Within SevenNet-l3i5 (machine-learned potential), InGa4Sb5 (space group Cm, no. 8) is found to have a unit cell volume of 618.5 Å³ and a number of formula units Z of 2.

Within r²SCAN+SOC, Ge2Sc (space group Fmmm) is found to have a unit cell volume (Z = 4) of 222.8 Å³ and a volume per atom of 18.57 Å³.

Nb3Mo3Pt2 (space group R32, no. 155) was studied in SevenNet-l3i5 (machine-learned potential), where its unit cell volume (hexagonal axes) equals 402.2 Å³, its number of formula units Z equals 3 and its volume per atom equals 16.76 Å³.

Within r²SCAN+U, Ti5B12O26 (space group C2, no. 5) is found to have a unit cell volume of 708.6 Å³, a number of formula units Z of 2 and a volume per atom of 8.240 Å³.

BaAl2PbO6 (space group R-3, no. 148) was studied in DFT (PBEsol), where its unit cell volume (hexagonal axes, 30 atoms) equals 443.2 Å³.

Within optB88-vdW, hexagonal antiperovskite NaBa3N is found to have a unit cell volume of 399.3 Å³ and a number of atoms in the cell of 10.

rutile-type CaBr2 was studied in AM05, where its unit cell volume (6 atoms) equals 203.6 Å³.

Within DFT (r2SCAN), Pr5Rh4Sn10 (space group P4/mbm, no. 127) is found to have a unit cell volume (38 atoms) of 931.4 Å³.

HfTiO4 (space group P2/c, no. 13) was studied in PET-OMat-S (machine-learned potential), where its unit cell volume equals 155.3 Å³ and its number of atoms in the cell equals 12.

Within DFT (r2SCAN), SrAgAlF6 (space group P-31c, no. 163) is found to have a unit cell volume of 248.8 Å³ and a number of formula units Z of 2.

CsNaHgBi (space group R3m, no. 160) was studied in DFT (r2SCAN) (remark: doubtful), where its unit cell volume (hexagonal axes, 12 atoms) equals 495.1 Å³.

Within DFT-LDA, zinc-blende CdSe (space group F-43m, no. 216) is found to have a unit cell volume (8 atoms) of 220.3 Å³.

AcAlIO6 (space group P312, no. 149) was studied in DFT (r2SCAN), where its unit cell volume equals 126.1 Å³ and its number of atoms in the cell equals 9.

ReO3-type CaZrF6 was studied in AM05, where its unit cell volume equals 612.1 Å³, its number of formula units Z equals 4 and its volume per atom equals 19.13 Å³.

K2Mg2SbBi (space group P4mm, no. 99) was studied in BLYP, where its unit cell volume equals 209.3 Å³ and its number of formula units Z equals 1.

SiCH5Cl (space group Cmc2_1, no. 36) was studied in r²SCAN+D4, where its unit cell volume equals 453.1 Å³ and its number of atoms in the cell equals 32.

PtAg (space group R-3m, no. 166) was studied in PET-OMat-S (machine-learned potential), where its unit cell volume (hexagonal axes) equals 196.9 Å³ and its number of formula units Z equals 6.

Within r²SCAN+D3(BJ), RuIrO4 (space group I41md) is found to have a unit cell volume (24 atoms) of 250.5 Å³.

BaNb2F12 (space group P1, no. 1) was studied in DFT (r2SCAN), where its unit cell volume equals 247.2 Å³ and its number of atoms in the cell equals 15.

Within PET-OMAD-S (machine-learned potential), NiCo3Si8 (space group Cmmm, no. 65) is found to have a unit cell volume of 301.5 Å³, a number of atoms in the cell of 24 and a volume per atom of 12.56 Å³.

orthorhombic SiSe2 was studied in vdW-DF2, where its unit cell volume equals 376.0 Å³ and its number of atoms in the cell equals 12.

Within DFT (PBEsol), SnSi2 (space group I-4m2, no. 119) is found to have a unit cell volume (12 atoms) of 292.5 Å³ and a volume per atom of 24.38 Å³.

chalcopyrite ZnSiN2 was studied in r²SCAN+rVV10, where its unit cell volume (Z = 4) equals 162.7 Å³ and its volume per atom equals 10.17 Å³.

Within DFT (r2SCAN), ScTi2B4 (space group Immm, no. 71) is found to have a unit cell volume (14 atoms) of 144.8 Å³.